| Formula | Theory | Remark | Result |
|---|---|---|---|
| amorphous Ge16Sb13Se71 (at.%) | r2SCAN+rVV10 | a learned potential made the glass; this method failed its lab check; its conductivities tend to be low | vibrational thermal conductivity at 600 K in the Allen–Feldman model 0.144 W/m-K |
| amorphous Ge17Sb48Te35 (at.%) | r2SCAN+rVV10 | a learned potential made the glass; this method failed its lab check; its conductivities tend to be low | vibrational thermal conductivity at 100 K in the Allen–Feldman model 0.149 W/m-K; vibrational thermal conductivity at 150 K in the Allen–Feldman model 0.155 W/m-K; vibrational thermal conductivity at 200 K in the Allen–Feldman model 0.157 W/m-K; vibrational thermal conductivity at 250 K in the Allen–Feldman model 0.158 W/m-K; vibrational thermal conductivity at 400 K in the Allen–Feldman model 0.159 W/m-K; vibrational thermal conductivity at 500 K in the Allen–Feldman model 0.159 W/m-K |
| amorphous Ta2O5–Ga2O3–HfO2 (50.9 mol% Ta2O5, 27.7 mol% Ga2O3, 21.4 mol% HfO2) | r2SCAN+rVV10 | a learned potential made the glass; this method failed its lab check; its conductivities tend to be low | vibrational thermal conductivity at 100 K in the Allen–Feldman model 0.357 W/m-K; vibrational thermal conductivity at 150 K in the Allen–Feldman model 0.479 W/m-K; vibrational thermal conductivity at 200 K in the Allen–Feldman model 0.568 W/m-K; vibrational thermal conductivity at 250 K in the Allen–Feldman model 0.635 W/m-K; vibrational thermal conductivity at 400 K in the Allen–Feldman model 0.750 W/m-K; vibrational thermal conductivity at 500 K in the Allen–Feldman model 0.788 W/m-K |
| amorphous Si0.95Al0.05O0.75N0.82 | r2SCAN+rVV10 | a learned potential made the glass; this method failed its lab check; its conductivities tend to be low | vibrational thermal conductivity at 600 K in the Allen–Feldman model 1.45 W/m-K |
| amorphous Hf76Al24 oxide | r2SCAN+rVV10 | a learned potential made the glass; this method failed its lab check; its conductivities tend to be low | vibrational thermal conductivity at 100 K in the Allen–Feldman model 0.380 W/m-K; vibrational thermal conductivity at 150 K in the Allen–Feldman model 0.538 W/m-K; vibrational thermal conductivity at 200 K in the Allen–Feldman model 0.664 W/m-K; vibrational thermal conductivity at 250 K in the Allen–Feldman model 0.759 W/m-K; vibrational thermal conductivity at 400 K in the Allen–Feldman model 0.917 W/m-K; vibrational thermal conductivity at 500 K in the Allen–Feldman model 0.967 W/m-K |
| amorphous Si40Ge28W24Ti8 oxide | r2SCAN+rVV10 | a learned potential made the glass; this method failed its lab check; its conductivities tend to be low | vibrational thermal conductivity at 600 K in the Allen–Feldman model 0.615 W/m-K |
| amorphous Ge15As21Te49Se15 (at.%) | r2SCAN+rVV10 | a learned potential made the glass; this method failed its lab check; its conductivities tend to be low | vibrational thermal conductivity at 100 K in the Allen–Feldman model 0.120 W/m-K; vibrational thermal conductivity at 150 K in the Allen–Feldman model 0.124 W/m-K; vibrational thermal conductivity at 200 K in the Allen–Feldman model 0.126 W/m-K; vibrational thermal conductivity at 250 K in the Allen–Feldman model 0.127 W/m-K; vibrational thermal conductivity at 400 K in the Allen–Feldman model 0.128 W/m-K; vibrational thermal conductivity at 500 K in the Allen–Feldman model 0.128 W/m-K |
| amorphous B48C8H5N39 (density 3.013 g/cm³) | r2SCAN+rVV10 | a learned potential made the glass; the glass is under strong stress; this method failed its lab check; its conductivities tend to be low | vibrational thermal conductivity at 100 K in the Allen–Feldman model 0.454 W/m-K; vibrational thermal conductivity at 150 K in the Allen–Feldman model 0.890 W/m-K; vibrational thermal conductivity at 200 K in the Allen–Feldman model 1.34 W/m-K; vibrational thermal conductivity at 250 K in the Allen–Feldman model 1.76 W/m-K; vibrational thermal conductivity at 400 K in the Allen–Feldman model 2.64 W/m-K; vibrational thermal conductivity at 500 K in the Allen–Feldman model 2.98 W/m-K |
| amorphous ZrO2–La2O3–HfO2 (45.1 mol% ZrO2, 22 mol% La2O3, 32.9 mol% HfO2) | r2SCAN+rVV10 | a learned potential made the glass; this method failed its lab check; its conductivities tend to be low | vibrational thermal conductivity at 100 K in the Allen–Feldman model 0.430 W/m-K; vibrational thermal conductivity at 150 K in the Allen–Feldman model 0.586 W/m-K; vibrational thermal conductivity at 200 K in the Allen–Feldman model 0.696 W/m-K; vibrational thermal conductivity at 250 K in the Allen–Feldman model 0.772 W/m-K; vibrational thermal conductivity at 400 K in the Allen–Feldman model 0.887 W/m-K; vibrational thermal conductivity at 500 K in the Allen–Feldman model 0.921 W/m-K |
| amorphous Ta2O5–Al2O3 (68 mol% Ta2O5, 32 mol% Al2O3) | r2SCAN+rVV10 | a learned potential made the glass; this method failed its lab check; its conductivities tend to be low | vibrational thermal conductivity at 100 K in the Allen–Feldman model 0.358 W/m-K; vibrational thermal conductivity at 150 K in the Allen–Feldman model 0.490 W/m-K; vibrational thermal conductivity at 200 K in the Allen–Feldman model 0.588 W/m-K; vibrational thermal conductivity at 250 K in the Allen–Feldman model 0.660 W/m-K; vibrational thermal conductivity at 400 K in the Allen–Feldman model 0.789 W/m-K; vibrational thermal conductivity at 500 K in the Allen–Feldman model 0.833 W/m-K |
| amorphous Ge18As40Se42 (at.%) | r2SCAN+rVV10 | a learned potential made the glass; this method failed its lab check; its conductivities tend to be low | vibrational thermal conductivity at 100 K in the Allen–Feldman model 0.141 W/m-K; vibrational thermal conductivity at 150 K in the Allen–Feldman model 0.150 W/m-K; vibrational thermal conductivity at 200 K in the Allen–Feldman model 0.154 W/m-K; vibrational thermal conductivity at 250 K in the Allen–Feldman model 0.156 W/m-K; vibrational thermal conductivity at 400 K in the Allen–Feldman model 0.159 W/m-K; vibrational thermal conductivity at 500 K in the Allen–Feldman model 0.159 W/m-K |
| amorphous Ge14Si23Se63 (at.%) | r2SCAN+rVV10 | a learned potential made the glass; this method failed its lab check; its conductivities tend to be low | vibrational thermal conductivity at 100 K in the Allen–Feldman model 0.133 W/m-K; vibrational thermal conductivity at 150 K in the Allen–Feldman model 0.144 W/m-K; vibrational thermal conductivity at 200 K in the Allen–Feldman model 0.150 W/m-K; vibrational thermal conductivity at 250 K in the Allen–Feldman model 0.154 W/m-K; vibrational thermal conductivity at 400 K in the Allen–Feldman model 0.159 W/m-K; vibrational thermal conductivity at 500 K in the Allen–Feldman model 0.161 W/m-K |
| amorphous Al55Y40Zr5 oxide | r2SCAN+rVV10 | a learned potential made the glass; this method failed its lab check; its conductivities tend to be low | vibrational thermal conductivity at 600 K in the Allen–Feldman model 1.20 W/m-K |
| amorphous HfO2–Y2O3–ZrO2 (84.3 mol% HfO2, 8.1 mol% Y2O3, 7.6 mol% ZrO2) | r2SCAN+rVV10 | a learned potential made the glass; this method failed its lab check; its conductivities tend to be low | vibrational thermal conductivity at 600 K in the Allen–Feldman model 0.964 W/m-K |
| amorphous SiO2-GeO2 (molar ratio 86:14) | r2SCAN+rVV10 | a learned potential made the glass; this method failed its lab check; its conductivities tend to be low | vibrational thermal conductivity at 600 K in the Allen–Feldman model 1.02 W/m-K |
| amorphous HfO2–La2O3–Ta2O5 (76.5 mol% HfO2, 18.5 mol% La2O3, 4.9 mol% Ta2O5) | r2SCAN+rVV10 | a learned potential made the glass; this method failed its lab check; its conductivities tend to be low | vibrational thermal conductivity at 100 K in the Allen–Feldman model 0.399 W/m-K; vibrational thermal conductivity at 150 K in the Allen–Feldman model 0.538 W/m-K; vibrational thermal conductivity at 200 K in the Allen–Feldman model 0.640 W/m-K; vibrational thermal conductivity at 250 K in the Allen–Feldman model 0.713 W/m-K; vibrational thermal conductivity at 400 K in the Allen–Feldman model 0.828 W/m-K; vibrational thermal conductivity at 500 K in the Allen–Feldman model 0.863 W/m-K |
| amorphous H34Si66 (density 2.067 g/cm³) | r2SCAN+rVV10 | a learned potential made the glass; this method failed its lab check; its conductivities tend to be low | vibrational thermal conductivity at 600 K in the Allen–Feldman model 0.578 W/m-K |
| amorphous Hf60Y22Al18 oxynitride with 20% N | r2SCAN+rVV10 | a learned potential made the glass; this method failed its lab check; its conductivities tend to be low | vibrational thermal conductivity at 600 K in the Allen–Feldman model 0.936 W/m-K |
| amorphous HfO2-ZrO2-TiO2 (molar ratio 60:28:12) | r2SCAN+rVV10 | a learned potential made the glass; this method failed its lab check; its conductivities tend to be low | vibrational thermal conductivity at 600 K in the Allen–Feldman model 1.07 W/m-K |
| amorphous Ge34Te26Se30S10 (at.%) | r2SCAN+rVV10 | a learned potential made the glass; this method failed its lab check; its conductivities tend to be low | vibrational thermal conductivity at 100 K in the Allen–Feldman model 0.130 W/m-K; vibrational thermal conductivity at 150 K in the Allen–Feldman model 0.137 W/m-K; vibrational thermal conductivity at 200 K in the Allen–Feldman model 0.140 W/m-K; vibrational thermal conductivity at 250 K in the Allen–Feldman model 0.142 W/m-K; vibrational thermal conductivity at 400 K in the Allen–Feldman model 0.144 W/m-K; vibrational thermal conductivity at 500 K in the Allen–Feldman model 0.144 W/m-K |
| amorphous Ta2O5–Bi2O3–Nb2O5 (50 mol% Ta2O5, 26 mol% Bi2O3, 24 mol% Nb2O5) | r2SCAN+rVV10 | a learned potential made the glass; this method failed its lab check; its conductivities tend to be low | vibrational thermal conductivity at 100 K in the Allen–Feldman model 0.312 W/m-K; vibrational thermal conductivity at 150 K in the Allen–Feldman model 0.420 W/m-K; vibrational thermal conductivity at 200 K in the Allen–Feldman model 0.501 W/m-K; vibrational thermal conductivity at 250 K in the Allen–Feldman model 0.560 W/m-K; vibrational thermal conductivity at 400 K in the Allen–Feldman model 0.663 W/m-K; vibrational thermal conductivity at 500 K in the Allen–Feldman model 0.697 W/m-K |
| amorphous ZrO2–Al2O3–Sc2O3 (70.1 mol% ZrO2, 14.9 mol% Al2O3, 14.9 mol% Sc2O3) | r2SCAN+rVV10 | a learned potential made the glass; this method failed its lab check; its conductivities tend to be low | vibrational thermal conductivity at 600 K in the Allen–Feldman model 1.33 W/m-K |
| amorphous La0.66Al0.34O1.17N0.22 | r2SCAN+rVV10 | a learned potential made the glass; this method failed its lab check; its conductivities tend to be low | vibrational thermal conductivity at 100 K in the Allen–Feldman model 0.395 W/m-K; vibrational thermal conductivity at 150 K in the Allen–Feldman model 0.531 W/m-K; vibrational thermal conductivity at 200 K in the Allen–Feldman model 0.624 W/m-K; vibrational thermal conductivity at 250 K in the Allen–Feldman model 0.686 W/m-K; vibrational thermal conductivity at 400 K in the Allen–Feldman model 0.779 W/m-K; vibrational thermal conductivity at 500 K in the Allen–Feldman model 0.807 W/m-K |
| amorphous Si0.92Mg0.08O1.47N0.3 | r2SCAN+rVV10 | a learned potential made the glass; this method failed its lab check; its conductivities tend to be low | vibrational thermal conductivity at 600 K in the Allen–Feldman model 1.20 W/m-K |